Computed values

r2SCAN meta-GGA gives the (210) surface of HfZrIr (Fmmm) a work function of 3.64 eV.

r2SCAN meta-GGA predicts that Ca3 P4 Pd4 (Immm, orthorhombic) has an elastic constant (C11) of 128 GPa, an elastic constant (C12) of 53.8 GPa, an elastic constant (C13) of 74.3 GPa, an elastic constant (C22) of 185 GPa, an elastic constant (C23) of 99.1 GPa and an elastic constant (C33) of 191 GPa.